{"compound": "RbKBa2P2", "space_group": "P-4m2", "system": "1 + 1 superlattice", "method": "TASK", "remark": "doubtful", "mean electron mass [m_e]": 1.24}
{"compound": "beta-Ga2O3", "system": "Zn–Be complex (ZnGa–BeGa)", "method": "PBE0", "remark": "the host may rearrange around Be_Ga–Zn_Ga(+2); the host may rearrange around Be_Ga–Zn_Ga(+1)", "transition level above valence band (+2/+1) [eV]": 0.81}